Simulation summary

r2SCAN meta-GGA gives the (011̄2) O₂Pb₃Sr₉ surface (P3̄m1, #164) a surface formation energy of 0.6 J m⁻².

r2SCAN+U and HSE06 gives CrMoO₆Ti (P4₂nm, #102) a max. thickness-shear k² of 0.9 %, a maximum e31,f of 0.37 C m⁻² and a highest figure of merit for piezoelectric energy harvesting of 0.28 GPa.